With BEEF-vdW, we obtain for hafnium zirconate (HfZrO4) (Cmmm) a Debye temperature from elastic constants of 525.1 K.